CaTm₄Pd₂Pb (No. 140)
functional: DFT (r2SCAN)
conventional cell volume: 801.0 Å³
number of atoms in the cell: 32
volume per atom: 25.03 Å³